DFT results

crystal & functional & reciprocal screening length [Å⁻¹] \\
\hline
chalcopyrite ZnSiN$_{2}$ & a fit to the RPA's screening (on r2SCAN's bands) & 1.47 \\